First-principles data

Calculations on monoclinic FeMnSiN₃ (Cc, monoclinic) with r2SCAN meta-GGA yield a crystal density of 4.60 g cm⁻³, a formation energy with respect to competing phases of 30 meV/atom and a cohesive energy of the solid of 5.20 eV atom⁻¹.